Calculated properties

AuRhGe2S6 (R-3m)
functional: r2SCAN+rVV10
density: 5.16 g/cm³
energy above competing phases: 206 meV/atom
cohesive energy: 3.85 eV/atom
states at Fermi level: 0.39 per eV per atom

BeTaN2 (P63mc), (10-10) surface
functional: r²SCAN
surface ionization energy: 3.9 eV